Simulation summary

* BeZnI₄ [I222]: r²SCAN+D3(BJ) harmonic average of the effective mass of holes over crystal directions 0.747 mₑ
* Ca5(PO4)3Cl [P63/m]: r²SCAN modulus of elasticity in shear 43.5 GPa, elastic modulus 110 GPa, Poisson's ratio σ 0.27, ρ_calc 3.17 g cm⁻³, modulus of hydrostatic compression 74.1 GPa, AU 0.26 [measured: density = 3.178 g/cm³ (chlorapatite, 298 K, X-ray density, X-ray diffraction); Ca5(PO4)3Cl (apatite): shear modulus = 37.1 GPa (powder, synthetic, isotropic compact, extrapolated from high pressure to full density, ultrasonic wave propagation), Young's modulus = 94.3 GPa (powder, synthetic, isotropic compact, extrapolated from high pressure to full density, ultrasonic wave propagation); Ca5(PO4)3Cl (chlorapatite): Poisson's ratio = 0.27 (synthetic, ultrasonic), bulk modulus = 93 GPa]
* Ti₃Rh₂ [P4/mmm]: r²SCAN real part of the dielectric function at 633 nm 0.41, ε2 at 633 nm 15
* zinc-blende ZnSe, interstitial Mn (Mnᵢ) diffusion, +2 charge state, unpaired electrons: 5: RPA+ on HSE06's orbitals (remark: this method missed its lab check) energy barrier for migration in three dimensions 0.76 eV
* NaAgFeCl₄ [I2₁2₁2₁]: r²SCAN+U shifted to the HSE06 gap real part of the refractive index for E ∥ a at 589 nm 1.80, refractive index at 589 nm for light polarized along b 1.83, refractive index nc at 589 nm 1.82
* dicobalt nitride [Pnnm]: r²SCAN spectral bandwidth of optical hyperbolicity 0.00 eV, C* 4, lightness in CIE L*a*b* colour space 82, CIELAB a* 0.00, b* 4, α_sol (flat surface) 39 %
* RbKAgF₄ [Cmcm]: r²SCAN magnetic moment 0.1 μB/atom
* Hf2ZrCo9 [R-3m]: r²SCAN saturation magnetization 0.82 T, spin polarization at the Fermi level -51 %
* C₁₄H₁₅FN₂O₂S [P1̄]: r²SCAN+rVV10 shifted to the HSE06 gap direct absorption onset at α = 1 μm⁻¹ 3.98 eV, calculated absorption onset relative to the band gap 0.05 eV, direct absorption onset at α = 10 μm⁻¹ 3.98 eV, absorption coefficient at 589 nm from direct transitions 0.00 per μm, theoretical maximum power conversion efficiency of a 0.5 μm thick solar cell from direct absorption 0.0 %
* CaCuGeO₄·H₂O [P2₁/c]: r²SCAN modulus of elasticity in shear 43.1 GPa, elastic modulus 111 GPa, Poisson's ratio σ 0.28, ρ_calc 3.86 g cm⁻³, modulus of hydrostatic compression 83.6 GPa, AU 0.40
* BeAg₂GeS₄ [I4̄2m], on the lattice of BeAg2SnS4: SCAN calculated direct gap Eg,dir 0.895 eV
* hexagonal Ru(101̄1) with a tetragonal MoO₂(101) overlayer, fit 4: r²SCAN+rVV10 interfacial work of separation 3.73 J m-2, minimum distance across the interface d_min 2.05 Å